We ran r2SCAN+rVV10 on La2MgCu2 (P4/mbm) and found that its volume of the conventional unit cell (Z = 2) is 243.0 Å³.

When orthorhombic Li₂MnSeS (#24) is calculated with DFT (r2SCAN), the volume of the conventional unit cell is 395.8 Å³ and the number of formula units Z is 4.

When monoclinic Mo₂CoNiSi₈ (#10) is calculated with SCAN, the volume of the conventional unit cell (12 atoms) is 169.2 Å³.

We ran DFT (PBE) on tetragonal TiVO₄ (#119) and found that its volume of the conventional unit cell is 135.3 Å³, its number of formula units Z is 2 and its volume per atom is 11.28 Å³.

We ran DFT (PBE) on rhombohedral Cd₄HgSSe₄ (#160) and found that its volume of the conventional unit cell (hexagonal axes) is 862.1 Å³, its number of atoms in the cell is 30 and its volume per atom is 28.74 Å³.

When AuAlO2 (I41/a) is calculated with r2SCAN+rVV10, the volume of the conventional unit cell (Z = 8) is 427.2 Å³.

When CuPt-ordered GaAlAs₂ is calculated with DFT (PBEsol), the volume of the conventional unit cell (hexagonal axes, 12 atoms) is 273.8 Å³.

We ran DFT (PBEsol) on hexagonal SiPb (#194) and found that its volume of the conventional unit cell (4 atoms) is 97.09 Å³ and its volume per atom is 24.27 Å³.